First-principles data

Task: estimate the r2SCAN+rVV10 result for ZrV2Se4 (space group C2/m).
Answer: cell volume 295.8 Å³ and number of atoms in the cell 14

Task: estimate the SCAN+rVV10 result for Nb2PtPd3 (space group Pmm2).
Answer: unit cell volume (6 atoms) 91.97 Å³

Q: What does DFT (PBE) give for CZTS (space group No. 121)?
A: The unit cell volume is 327.2 Å³, the number of formula units Z is 2 and the volume per atom is 20.45 Å³.

Q: What does DFT (PBEsol) give for Ir3Pd5 (space group No. 65)?
A: The unit-cell volume is 228.9 Å³ and the number of atoms in the cell is 16.

Task: estimate the r2SCAN meta-GGA result for AgMn3CrSe5 (space group R3m).
Answer: cell volume (hexagonal axes) 703.5 Å³ and number of formula units Z 3

Task: estimate the HSE06 hybrid DFT result for BaCd2Ge2 (space group No. 69).
Answer: conventional cell volume 505.0 Å³, number of formula units Z 4 and volume per atom 25.25 Å³

Q: What does DFT (PBEsol) give for cubic lithium antimonide?
A: The conventional cell volume is 273.7 Å³ and the number of atoms in the cell is 16.

Q: What does r2SCAN meta-GGA give for CaMg2Cl6 (space group No. 162)?
A: The cell volume (Z = 1) is 212.4 Å³.